Computed values

With r2SCAN, we obtain for CsIr2As2 [I4/mmm] a hull distance of 0.0 meV per atom, an E_coh of 4.70 eV atom⁻¹, a N(E_F) of 0.25 per eV per atom, a bare Sommerfeld coefficient of 2.90 mJ/(mol K²), a crystallographic density D_x of 9.20 g/cm^3 and a formation energy per atom including spin-orbit coupling of -0.542 eV atom⁻¹.
Calculations on Ta5GaGe2 [I4/mcm] with r2SCAN yield a hull distance of 0.0 meV per atom, an E_coh of 6.72 eV atom⁻¹, a N(E_F) of 0.17 per eV per atom, a bare Sommerfeld coefficient of 3.12 mJ/(mol K²), a crystallographic density D_x of 14.02 g/cm^3 and a formation energy per atom including spin-orbit coupling of -0.436 eV atom⁻¹.
Calculations on Ag4Au8Si [Pmm2] with r2SCAN yield a hull distance of 51 meV per atom, an E_coh of 3.36 eV atom⁻¹, a N(E_F) of 0.27 per eV per atom, a bare Sommerfeld coefficient of 8.3 mJ/(mol K²), a crystallographic density D_x of 14.27 g/cm^3 and a formation energy per atom including spin-orbit coupling of -0.012 eV atom⁻¹.
Calculations on CoPd2Ag [P4/mmm] with r2SCAN yield a hull distance of 36 meV per atom, an E_coh of 3.96 eV atom⁻¹, a N(E_F) of 0.74 per eV per atom, a bare Sommerfeld coefficient of 6.96 mJ/(mol K²) and a crystallographic density D_x of 10.7 g/cm^3.
Calculations on NiPd2Cu [R-3m] with r2SCAN yield a hull distance of 59 meV per atom, an E_coh of 4.20 eV atom⁻¹, a N(E_F) of 0.73 per eV per atom, a bare Sommerfeld coefficient of 6.88 mJ/(mol K²) and a crystallographic density D_x of 10.48 g/cm^3.
Calculations on CaLa3Sb4 [Pm-3m] with r2SCAN+rVV10 yield a hull distance of 74 meV per atom, an E_coh of 4.60 eV atom⁻¹, a N(E_F) of 0.60 per eV per atom, a bare Sommerfeld coefficient of 11.28 mJ/(mol K²), a crystallographic density D_x of 5.71 g/cm^3 and a formation energy per atom including spin-orbit coupling of -1.350 eV atom⁻¹.
With r2SCAN, we obtain for Co4Ni15Pd [P4/mmm] a hull distance of 29 meV per atom, an E_coh of 4.62 eV atom⁻¹, a N(E_F) of 1.04 per eV per atom, a bare Sommerfeld coefficient of 49.0 mJ/(mol K²) and a crystallographic density D_x of 9.35 g/cm^3.
Calculations on La4IrAg3 [P4/mmm] with r2SCAN yield a hull distance of 65 meV per atom, an E_coh of 4.31 eV atom⁻¹, a N(E_F) of 0.85 per eV per atom, a bare Sommerfeld coefficient of 16.00 mJ/(mol K²), a crystallographic density D_x of 8.40 g/cm^3 and a formation energy per atom including spin-orbit coupling of -0.370 eV atom⁻¹.
Calculations on TaNb2W2Mo4 [C2/m] with r2SCAN yield a hull distance of 62 meV per atom, an E_coh of 6.66 eV atom⁻¹, a N(E_F) of 0.47 per eV per atom, a bare Sommerfeld coefficient of 9.99 mJ/(mol K²), a crystallographic density D_x of 12.6 g/cm^3 and a formation energy per atom including spin-orbit coupling of -0.068 eV atom⁻¹.
With r2SCAN, we obtain for MoNiRu [Cmcm] a hull distance of 41 meV per atom, an E_coh of 5.53 eV atom⁻¹, a N(E_F) of 0.84 per eV per atom, a bare Sommerfeld coefficient of 5.94 mJ/(mol K²) and a crystallographic density D_x of 10.79 g/cm^3.
With r2SCAN, we obtain for MgNiAl2 [Cmcm] a hull distance of 39 meV per atom, an E_coh of 3.76 eV atom⁻¹, a N(E_F) of 0.33 per eV per atom, a bare Sommerfeld coefficient of 3.12 mJ/(mol K²) and a crystallographic density D_x of 3.66 g/cm^3.
With r2SCAN, we obtain for Sc2Zn16Ga [R3m] a hull distance of 7 meV per atom, an E_coh of 2.02 eV atom⁻¹, a N(E_F) of 0.19 per eV per atom, a bare Sommerfeld coefficient of 8.7 mJ/(mol K²) and a crystallographic density D_x of 7.03 g/cm^3.